- GdYF6 [P-6]: HSE06 hybrid DFT calculated bandgap 9.9 eV
- vanadium monosulfide [Cmcm], temperature: 300 K: r2SCAN meta-GGA lattice component of thermal conductivity (κ$_l$) 19 W/(m K), lattice contribution to thermal conductivity in the isotopically pure limit 19 W/(m K), lattice thermal conductivity at a grain size of 100 nm 11 W/(m K), lattice thermal diffusivity α$_L$ 8.2 mm²/s, volumetric heat capacity at constant volume 2.34 MJ/(m³ K), heat-capacity-weighted phonon–phonon linewidth in per cent of frequency 0.82
- LaTl$_2$Sn [P4/mmm]: r2SCAN meta-GGA CIELAB lightness L* 86, a* value 0.00, colour coordinate b* 7, C* 7
- NaOsH$_2$Cl$_8$ [C2/m]: r2SCAN+rVV10 number of electrons in occupied 5d states per Os atom 5.7, Os 5d-band center vs. VBM (occupied states) -3.79 eV, number of electrons in occupied 1s states per H atom 0.4, H 1s-band center vs. VBM (occupied states) -5.52 eV, number of electrons in occupied 3p states per Cl atom 5.3, Cl 3p-band center vs. VBM (occupied states) -2.24 eV
- Dy7Co4InGe12 [P4/m]: r2SCAN meta-GGA average QTAIM charge of Dy 1.52 e, average QTAIM charge of Co -0.49 e, average QTAIM charge of In -0.48 e, average QTAIM charge of Ge -0.68 e
- NpH2 [Fm-3m]: r2SCAN+SOC (remark: not the ground state) electronic density of states near the Fermi level (within about 0.2 eV) 0.757 states/eV per atom, largest local magnetic moment (spin contribution) 3.263 μ_B, max. abs. orbital moment on a single atom 1.465 μ_B
- FeAlF$_6$ [R-3], temperature: 600 K: r2SCAN+U a-axis phonon thermal conductivity κ$_{ph}$ 3.9 W/(m K), b-direction phonon thermal conductivity k$_{ph}$ 3.9 W/(m K), lattice thermal conductivity along the c axis 5.3 W/(m K)
- Hf$_2$SnF$_{11}$ [Ibam]: HSE06 hybrid DFT calculated bandgap 1.6 eV
- BiTeO4 [C2]: r2SCAN meta-GGA (remark: signs depend on the cell's orientation) piezoelectric matrix element d$_{34}$ (strain-charge form) 12.3 pC/N, piezoelectric matrix element d$_{36}$ (strain-charge form) -17.3 pC/N
- PrMgGa [P-62m]: r2SCAN meta-GGA plasma energy 1.07 eV, Fermi-surface rms average of v$_F$ 3.22 ×10⁵ m/s, ρ·λ 151 ×10⁻¹⁶ Ω m², smallest intraband plasma frequency 0.82 eV, maximum plasma energy ħω_p 1.44 eV, resistivity × MFP along the best axis 87.6 ×10⁻¹⁶ Ω m²
- AgSb$_2$As [P4mm]: r2SCAN meta-GGA real part of the relative permittivity at 633 nm -21, imaginary part of the dielectric function at 633 nm 21
- Li4CrSbPo2O12 [P1]: r2SCAN meta-GGA VB1–VB2 splitting in the spin channel of the VBM 0.17 eV
- AgGa(S$_{1-x}$Se$_x$)$_2$ (x = 0.625) [I-42d], random solid solution: r2SCAN meta-GGA mean Ag–S NN distance 2.55 Å, mean Ag–Se NN distance 2.66 Å, mean Ga–S NN distance 2.30 Å, mean Ga–Se NN distance 2.41 Å
- Hf$_2$ZrFe [Cmcm]: r2SCAN meta-GGA average QTAIM charge of Hf 0.60 e, average QTAIM charge of Zr 0.81 e, average QTAIM charge of Fe -2.00 e
- Fe$_4$Pt [I4/m]: r2SCAN meta-GGA CIELAB lightness L* 81, colour coordinate b* 6
- RbBiSeS [R3m]: r2SCAN+rVV10 volume per atom 30 Å^3/atom
- C$_{16}$H$_{10}$CrO$_6$S [P2$_1$/m]: r2SCAN+rVV10 volume per atom 12 Å^3/atom
- BaAuGa [P2$_1$3], (001) slab, 13.8 Å slab: HSE06 hybrid DFT electronic density of states near the Fermi level (within about 0.2 eV) 0.326 states/eV per atom
- a-Ta$_{19.8}$Al$_{5.9}$Hf$_{5.3}$O$_{69}$: r2SCAN meta-GGA (remark: a learned potential made the glass) ε(0) 15.587
- La$_3$NiZn [C2/m]: r2SCAN meta-GGA number of electrons in occupied 3d states per Zn atom 9.9, band center ε_3d − E$_F$ of occupied Zn states -6.99 eV
- RuP$_3$ [P-1]: r2SCAN meta-GGA electron effective mass at 31° from the b axis 0.54 m_e, electron effective mass at 24° from the normal to the bc plane 0.64 m_e, electron effective mass at 22° from the normal to the ab plane 2.2 m_e
- Tl$_5$AuCl$_4$ [I4/m]: r2SCAN+rVV10 Bader volume averaged over Tl sites 29.8 Å^3, Bader volume averaged over Au sites 31.8 Å^3, Bader volume averaged over Cl sites 30.6 Å^3
- CaAuSn [Imm2], (101) surface, ending in half a plane of Ca over Ca and 2 Sn: r2SCAN meta-GGA electron work function 2.5 eV
- CdZnTe2 [P3m1]: r2SCAN meta-GGA mass per unit volume 5.634 g/cc, average nearest-neighbour interatomic distance 2.710 Å, lattice parameter a 4.462 Å, lattice parameter c 29.60 Å, Te-site bond length averaged over the 4 nearest neighbours 2.749 Å
- SrMgPdCu [R3m]: r2SCAN meta-GGA Bader volume averaged over Sr sites 21.9 Å^3, Bader volume averaged over Mg sites 8.4 Å^3, Bader volume averaged over Pd sites 35.2 Å^3, Bader volume averaged over Cu sites 27.2 Å^3
- Sc2OSe2 [C2/m]: r2SCAN meta-GGA electron effective mass along a direction 12° from [100] 0.95 m_e, electron effective mass along [010] 1.1 m_e, electron effective mass at 12° from the normal to the ab plane 2.7 m_e
- CuAlSiO$_4$ [I-4]: DFT (PBEsol) average electron effective mass 0.42 m_e
- KNaGa$_2$Cl$_8$ [R-3]: r2SCAN+rVV10 distance to the convex hull 4 meV per atom, cohesive energy (E$_{coh}$) 3.29 eV atom⁻¹, mass per unit volume 2.57 g/cc
- tantalum hemicarbide [P-31m], (2-1-12) slab: r2SCAN meta-GGA electron work function 4.0 eV
- RaSrO$_2$ [R-3m]: r2SCAN shifted to the HSE06 gap refractive index extrapolated to infinite wavelength 1.91, ion-clamped dielectric constant 3.64, n at 589 nm 1.95, long-wavelength Δn 0.003, Δn at 589 nm 0.000, Abbe's number 30
- PbGaO(BO$_3$) [Pnma]: r2SCAN meta-GGA average electron effective mass 0.86 m_e
- MgNi$_2$O$_4$ [I4$_1$/a], (110) slab, Mg termination above O, from the bulk band edges: HSE06 hybrid DFT surface electron affinity χ 3.5 eV